First-principles data

We ran r²SCAN on tetragonal YZrGa (P4/nmm) and found that its n(Y 4d) per atom summed over filled states is 1.9, its EF-referenced center of mass of the occupied Y 4d partial DOS is -1.38 eV, its n(Zr 4d) per atom summed over filled states is 3.1, its EF-referenced center of mass of the occupied Zr 4d partial DOS is -1.24 eV, its n(Ga 4s) per atom summed over filled states is 1.2 and its EF-referenced center of mass of the occupied Ga 4s partial DOS is -6.20 eV.